Zr3PdZn8 [R3m] | r2SCAN | Zr 4d contribution to N(E_F) in states per eV per Zr atom 0.78 | Pd 4d contribution to N(E_F) in states per eV per Pd atom 0.13 | Zn 3d contribution to N(E_F) in states per eV per Zn atom 0.010
D022 TiAl3 [I4/mmm] | r2SCAN | Ti 3d contribution to N(E_F) in states per eV per Ti atom 1.05 | Al 3p contribution to N(E_F) in states per eV per Al atom 0.13
LaRh3Sb2 [C2/m] | r2SCAN | La 5d contribution to N(E_F) in states per eV per La atom 0.27 | La 4f contribution to N(E_F) in states per eV per La atom 0.051 | Rh 4d contribution to N(E_F) in states per eV per Rh atom 0.34 | Sb 5s contribution to N(E_F) in states per eV per Sb atom 0.016 | Sb 5p contribution to N(E_F) in states per eV per Sb atom 0.19
LaAu2AlSn [P4/nmm] | r2SCAN | La 5d contribution to N(E_F) in states per eV per La atom 0.68 | La 4f contribution to N(E_F) in states per eV per La atom 0.099 | Au 5d contribution to N(E_F) in states per eV per Au atom 0.076 | Al 3p contribution to N(E_F) in states per eV per Al atom 0.28 | Sn 5s contribution to N(E_F) in states per eV per Sn atom 0.032 | Sn 5p contribution to N(E_F) in states per eV per Sn atom 0.32
PdPt3Ga4 [R3] | r2SCAN | Pd 4d contribution to N(E_F) in states per eV per Pd atom 0.14 | Pt 5d contribution to N(E_F) in states per eV per Pt atom 0.18 | Ga 4s contribution to N(E_F) in states per eV per Ga atom 0.047 | Ga 4p contribution to N(E_F) in states per eV per Ga atom 0.17
Ru2FeSi [P4/mmm] | r2SCAN | Ru 4d contribution to N(E_F) in states per eV per Ru atom 0.40 | Fe 3d contribution to N(E_F) in states per eV per Fe atom 0.35 | Si 3p contribution to N(E_F) in states per eV per Si atom 0.10
Sc5Ni2As [I4/mcm] | r2SCAN | Sc 3d contribution to N(E_F) in states per eV per Sc atom 0.59 | Ni 3d contribution to N(E_F) in states per eV per Ni atom 0.18 | As 4s contribution to N(E_F) in states per eV per As atom 0.011 | As 4p contribution to N(E_F) in states per eV per As atom 0.053
ThPaNi2As2 [P-3m1] | r2SCAN | Th 6d contribution to N(E_F) in states per eV per Th atom 0.80 | Th 5f contribution to N(E_F) in states per eV per Th atom 0.20 | Pa 6d contribution to N(E_F) in states per eV per Pa atom 0.72 | Pa 5f contribution to N(E_F) in states per eV per Pa atom 1.35 | Ni 3d contribution to N(E_F) in states per eV per Ni atom 0.45 | As 4s contribution to N(E_F) in states per eV per As atom 0.005
Ca5RhAu4 [P4/mmm] | r2SCAN | Ca 3d contribution to N(E_F) in states per eV per Ca atom 0.53 | Rh 4d contribution to N(E_F) in states per eV per Rh atom 0.40 | Au 5d contribution to N(E_F) in states per eV per Au atom 0.042
Sm-type Tb | r2SCAN | Tb 5d contribution to N(E_F) in states per eV per Tb atom 0.76
ordered Ba0.375Sr0.625 [Cmmm] | r2SCAN | Ba 5d contribution to N(E_F) in states per eV per Ba atom 1.10 | Sr 4d contribution to N(E_F) in states per eV per Sr atom 0.77
CoIr [Pnma] | r2SCAN | Co 3d contribution to N(E_F) in states per eV per Co atom 0.99 | Ir 5d contribution to N(E_F) in states per eV per Ir atom 1.08
Zr4Au3In [P4/mmm] | r2SCAN | Zr 4d contribution to N(E_F) in states per eV per Zr atom 1.07 | Au 5d contribution to N(E_F) in states per eV per Au atom 0.14 | In 5s contribution to N(E_F) in states per eV per In atom 0.011 | In 5p contribution to N(E_F) in states per eV per In atom 0.33
ScZnInSn [Pmmm] | r2SCAN | Sc 3d contribution to N(E_F) in states per eV per Sc atom 0.72 | Zn 3d contribution to N(E_F) in states per eV per Zn atom 0.009 | In 5s contribution to N(E_F) in states per eV per In atom 0.094 | In 5p contribution to N(E_F) in states per eV per In atom 0.32 | Sn 5s contribution to N(E_F) in states per eV per Sn atom 0.095 | Sn 5p contribution to N(E_F) in states per eV per Sn atom 0.26
V3SiB4 [Pmmm] | r2SCAN | V 3d contribution to N(E_F) in states per eV per V atom 0.94 | Si 3p contribution to N(E_F) in states per eV per Si atom 0.094 | B 2p contribution to N(E_F) in states per eV per B atom 0.062
GaCrGeO6 [P42nm] | r²SCAN+U | Ga 4s contribution to N(E_F) in states per eV per Ga atom 0.001 | Ga 4p contribution to N(E_F) in states per eV per Ga atom 0.006 | Cr 3d contribution to N(E_F) in states per eV per Cr atom 0.18 | Ge 4s contribution to N(E_F) in states per eV per Ge atom 0.00 | Ge 4p contribution to N(E_F) in states per eV per Ge atom 0.006 | O 2p contribution to N(E_F) in states per eV per O atom 0.042
ordered SrSn0.5Ge1.5 [Pnma] | r2SCAN | Sr 4d contribution to N(E_F) in states per eV per Sr atom 0.27 | Sn 5s contribution to N(E_F) in states per eV per Sn atom 0.069 | Sn 5p contribution to N(E_F) in states per eV per Sn atom 0.13 | Ge 4s contribution to N(E_F) in states per eV per Ge atom 0.024 | Ge 4p contribution to N(E_F) in states per eV per Ge atom 0.22
Y2IrGa6 [C2/m] | r2SCAN | Y 4d contribution to N(E_F) in states per eV per Y atom 0.55 | Ir 5d contribution to N(E_F) in states per eV per Ir atom 0.70 | Ga 4s contribution to N(E_F) in states per eV per Ga atom 0.035 | Ga 4p contribution to N(E_F) in states per eV per Ga atom 0.25
Zr4In2CO [P-3m1] | r2SCAN | Zr 4d contribution to N(E_F) in states per eV per Zr atom 0.74 | In 5s contribution to N(E_F) in states per eV per In atom 0.025 | In 5p contribution to N(E_F) in states per eV per In atom 0.21 | C 2p contribution to N(E_F) in states per eV per C atom 0.045 | O 2p contribution to N(E_F) in states per eV per O atom 0.23
CaMgAgZn [F-43m] | r2SCAN | Ca 3d contribution to N(E_F) in states per eV per Ca atom 0.79 | Ag 4d contribution to N(E_F) in states per eV per Ag atom 0.033 | Zn 3d contribution to N(E_F) in states per eV per Zn atom 0.004
Y4Fe3In16 [P4/mmm] | r2SCAN | Y 4d contribution to N(E_F) in states per eV per Y atom 0.43 | Fe 3d contribution to N(E_F) in states per eV per Fe atom 0.98 | In 5s contribution to N(E_F) in states per eV per In atom 0.063 | In 5p contribution to N(E_F) in states per eV per In atom 0.20
TaVRh2 [P4/mmm] | r2SCAN | Ta 5d contribution to N(E_F) in states per eV per Ta atom 0.58 | V 3d contribution to N(E_F) in states per eV per V atom 1.12 | Rh 4d contribution to N(E_F) in states per eV per Rh atom 0.32
LaTa2O6 [C2/m] | r2SCAN | La 5d contribution to N(E_F) in states per eV per La atom 0.006 | La 4f contribution to N(E_F) in states per eV per La atom 0.003 | Ta 5d contribution to N(E_F) in states per eV per Ta atom 0.21 | O 2p contribution to N(E_F) in states per eV per O atom 0.020
Ti4VGa3 [I4/mcm] | r2SCAN | Ti 3d contribution to N(E_F) in states per eV per Ti atom 0.60 | V 3d contribution to N(E_F) in states per eV per V atom 0.51 | Ga 4s contribution to N(E_F) in states per eV per Ga atom 0.007 | Ga 4p contribution to N(E_F) in states per eV per Ga atom 0.13
Cs3LiPu2Br9 [P-3m1] | r²SCAN+U | Pu 6d contribution to N(E_F) in states per eV per Pu atom 0.021 | Pu 5f contribution to N(E_F) in states per eV per Pu atom 3.08 | Br 4p contribution to N(E_F) in states per eV per Br atom 0.027
V2NiCu [P4/mmm] | r2SCAN | V 3d contribution to N(E_F) in states per eV per V atom 1.11 | Ni 3d contribution to N(E_F) in states per eV per Ni atom 0.54 | Cu 3d contribution to N(E_F) in states per eV per Cu atom 0.20
ScCuBeP2 [P3m1] | r2SCAN | Sc 3d contribution to N(E_F) in states per eV per Sc atom 0.12 | Cu 3d contribution to N(E_F) in states per eV per Cu atom 0.026 | P 3p contribution to N(E_F) in states per eV per P atom 0.034
ZrTiCSb [P-3m1] | r2SCAN | Zr 4d contribution to N(E_F) in states per eV per Zr atom 0.65 | Ti 3d contribution to N(E_F) in states per eV per Ti atom 1.19 | C 2p contribution to N(E_F) in states per eV per C atom 0.090 | Sb 5s contribution to N(E_F) in states per eV per Sb atom 0.025 | Sb 5p contribution to N(E_F) in states per eV per Sb atom 0.57
NiTh5Se4 [I4/m] | r²SCAN+rVV10 | Ni 3d contribution to N(E_F) in states per eV per Ni atom 0.32 | Th 6d contribution to N(E_F) in states per eV per Th atom 0.65 | Th 5f contribution to N(E_F) in states per eV per Th atom 0.37 | Se 4p contribution to N(E_F) in states per eV per Se atom 0.069
Ce2CoGa9Ge2 [P4/nmm] | r2SCAN | Ge 4p contribution to N(E_F) in states per eV per Ge atom 0.17
BaPd2PtAs2 [I4/mmm] | r2SCAN | Ba 5d contribution to N(E_F) in states per eV per Ba atom 0.30 | Pd 4d contribution to N(E_F) in states per eV per Pd atom 0.33 | Pt 5d contribution to N(E_F) in states per eV per Pt atom 0.16 | As 4s contribution to N(E_F) in states per eV per As atom 0.072 | As 4p contribution to N(E_F) in states per eV per As atom 0.45
La2AuZn3 [Pmm2] | r2SCAN | La 5d contribution to N(E_F) in states per eV per La atom 1.37 | La 4f contribution to N(E_F) in states per eV per La atom 0.16 | Au 5d contribution to N(E_F) in states per eV per Au atom 0.059 | Zn 3d contribution to N(E_F) in states per eV per Zn atom 0.011